{"formula": "La2O2(O2)", "sg": "C2/m", "xc": "DFT-r2SCAN", "phonon entropy S_ph(50 K) [J/(mol K)]": 9.0, "phonon entropy S_ph(100 K) [J/(mol K)]": 36.0, "phonon entropy S_ph(200 K) [J/(mol K)]": 94.8, "phonon entropy S_ph(298 K) [J/(mol K)]": 141.6, "phonon entropy S_ph(600 K) [J/(mol K)]": 235.8, "phonon entropy S_ph(1000 K) [J/(mol K)]": 309.6}
{"formula": "FeB2O4", "sg": "P-1", "xc": "r²SCAN+U", "phonon entropy S_ph(50 K) [J/(mol K)]": 2.1, "phonon entropy S_ph(100 K) [J/(mol K)]": 12.6, "phonon entropy S_ph(200 K) [J/(mol K)]": 43.4, "phonon entropy S_ph(298 K) [J/(mol K)]": 75.6, "phonon entropy S_ph(600 K) [J/(mol K)]": 160.3, "phonon entropy S_ph(1000 K) [J/(mol K)]": 239.4}
{"formula": "Zn2MoO4(SeO3)", "sg": "P21", "xc": "DFT-r2SCAN", "phonon entropy S_ph(50 K) [J/(mol K)]": 28, "phonon entropy S_ph(100 K) [J/(mol K)]": 80, "phonon entropy S_ph(200 K) [J/(mol K)]": 177, "phonon entropy S_ph(298 K) [J/(mol K)]": 253, "phonon entropy S_ph(600 K) [J/(mol K)]": 416, "phonon entropy S_ph(1000 K) [J/(mol K)]": 548}
{"formula": "Ni2Sc2O7", "sg": "Fd-3m", "xc": "r²SCAN+U", "phonon entropy S_ph(50 K) [J/(mol K)]": 4, "phonon entropy S_ph(100 K) [J/(mol K)]": 25, "phonon entropy S_ph(200 K) [J/(mol K)]": 91, "phonon entropy S_ph(298 K) [J/(mol K)]": 158, "phonon entropy S_ph(600 K) [J/(mol K)]": 316, "phonon entropy S_ph(1000 K) [J/(mol K)]": 447}
{"formula": "InSbTe3", "sg": "P21/m", "xc": "r²SCAN+rVV10", "phonon entropy S_ph(50 K) [J/(mol K)]": 49.0, "phonon entropy S_ph(100 K) [J/(mol K)]": 112.5, "phonon entropy S_ph(200 K) [J/(mol K)]": 192.0, "phonon entropy S_ph(298 K) [J/(mol K)]": 240.0, "phonon entropy S_ph(600 K) [J/(mol K)]": 326.5, "phonon entropy S_ph(1000 K) [J/(mol K)]": 390.0}
{"formula": "La2CoInO6", "sg": "P21/c", "xc": "r²SCAN+U", "phonon entropy S_ph(50 K) [J/(mol K)]": 15, "phonon entropy S_ph(100 K) [J/(mol K)]": 56, "phonon entropy S_ph(200 K) [J/(mol K)]": 143, "phonon entropy S_ph(298 K) [J/(mol K)]": 216, "phonon entropy S_ph(600 K) [J/(mol K)]": 370, "phonon entropy S_ph(1000 K) [J/(mol K)]": 492}
{"formula": "Mg3WN4", "sg": "Pmn21", "xc": "DFT-r2SCAN", "phonon entropy S_ph(50 K) [J/(mol K)]": 5.6, "phonon entropy S_ph(100 K) [J/(mol K)]": 24.8, "phonon entropy S_ph(200 K) [J/(mol K)]": 76.0, "phonon entropy S_ph(298 K) [J/(mol K)]": 125.6, "phonon entropy S_ph(600 K) [J/(mol K)]": 239.2, "phonon entropy S_ph(1000 K) [J/(mol K)]": 334.4}
{"formula": "LiO2 (lithium superoxide)", "sg": "Pbca", "xc": "DFT-r2SCAN", "phonon entropy S_ph(50 K) [J/(mol K)]": 3.9, "phonon entropy S_ph(100 K) [J/(mol K)]": 17.1, "phonon entropy S_ph(200 K) [J/(mol K)]": 44.7, "phonon entropy S_ph(298 K) [J/(mol K)]": 66.6, "phonon entropy S_ph(600 K) [J/(mol K)]": 111.3, "phonon entropy S_ph(1000 K) [J/(mol K)]": 147.6}
{"formula": "CaGeSeO6", "sg": "P312", "xc": "DFT-r2SCAN", "phonon entropy S_ph(50 K) [J/(mol K)]": 6.3, "phonon entropy S_ph(100 K) [J/(mol K)]": 27.9, "phonon entropy S_ph(200 K) [J/(mol K)]": 83.7, "phonon entropy S_ph(298 K) [J/(mol K)]": 138.6, "phonon entropy S_ph(600 K) [J/(mol K)]": 266.4, "phonon entropy S_ph(1000 K) [J/(mol K)]": 373.5}
{"formula": "matlockite-type neodymium oxychloride (NdOCl)", "measured": "standard entropy 94.558 J/(mol K) (298 K)", "xc": "DFT-r2SCAN", "phonon entropy S_ph(50 K) [J/(mol K)]": 7.2, "phonon entropy S_ph(100 K) [J/(mol K)]": 25.8, "phonon entropy S_ph(200 K) [J/(mol K)]": 58.8, "phonon entropy S_ph(298 K) [J/(mol K)]": 83.7, "phonon entropy S_ph(600 K) [J/(mol K)]": 132.0, "phonon entropy S_ph(1000 K) [J/(mol K)]": 169.5}
{"formula": "LiNbO3-type PbZnO3", "sg": "R3c", "xc": "DFT-r2SCAN", "phonon entropy S_ph(50 K) [J/(mol K)]": 9.5, "phonon entropy S_ph(100 K) [J/(mol K)]": 32.5, "phonon entropy S_ph(200 K) [J/(mol K)]": 78.5, "phonon entropy S_ph(298 K) [J/(mol K)]": 116.5, "phonon entropy S_ph(600 K) [J/(mol K)]": 194.5, "phonon entropy S_ph(1000 K) [J/(mol K)]": 256.0}
{"formula": "BiRuO4", "sg": "Pc", "xc": "DFT-r2SCAN", "phonon entropy S_ph(50 K) [J/(mol K)]": 13.8, "phonon entropy S_ph(100 K) [J/(mol K)]": 39.6, "phonon entropy S_ph(200 K) [J/(mol K)]": 91.8, "phonon entropy S_ph(298 K) [J/(mol K)]": 135.0, "phonon entropy S_ph(600 K) [J/(mol K)]": 226.8, "phonon entropy S_ph(1000 K) [J/(mol K)]": 300.6}
{"formula": "NaNiH3", "sg": "Pm-3m", "xc": "DFT-r2SCAN", "phonon entropy S_ph(50 K) [J/(mol K)]": 2.0, "phonon entropy S_ph(100 K) [J/(mol K)]": 13.0, "phonon entropy S_ph(200 K) [J/(mol K)]": 38.0, "phonon entropy S_ph(298 K) [J/(mol K)]": 59.5, "phonon entropy S_ph(600 K) [J/(mol K)]": 114.5, "phonon entropy S_ph(1000 K) [J/(mol K)]": 168.0}
{"formula": "SrAgTeF", "sg": "P4/nmm", "xc": "DFT-r2SCAN", "phonon entropy S_ph(50 K) [J/(mol K)]": 29.2, "phonon entropy S_ph(100 K) [J/(mol K)]": 70.8, "phonon entropy S_ph(200 K) [J/(mol K)]": 129.2, "phonon entropy S_ph(298 K) [J/(mol K)]": 166.8, "phonon entropy S_ph(600 K) [J/(mol K)]": 234.8, "phonon entropy S_ph(1000 K) [J/(mol K)]": 285.6}
{"formula": "RbH2Cl3", "sg": "C2/c", "xc": "DFT-r2SCAN", "phonon entropy S_ph(50 K) [J/(mol K)]": 50.4, "phonon entropy S_ph(100 K) [J/(mol K)]": 102.6, "phonon entropy S_ph(200 K) [J/(mol K)]": 166.8, "phonon entropy S_ph(298 K) [J/(mol K)]": 210.0, "phonon entropy S_ph(600 K) [J/(mol K)]": 294.6, "phonon entropy S_ph(1000 K) [J/(mol K)]": 363.6}
{"formula": "Mg6PdO8", "sg": "Fm-3m", "xc": "DFT-r2SCAN", "phonon entropy S_ph(50 K) [J/(mol K)]": 3, "phonon entropy S_ph(100 K) [J/(mol K)]": 27, "phonon entropy S_ph(200 K) [J/(mol K)]": 117, "phonon entropy S_ph(298 K) [J/(mol K)]": 212, "phonon entropy S_ph(600 K) [J/(mol K)]": 432, "phonon entropy S_ph(1000 K) [J/(mol K)]": 614}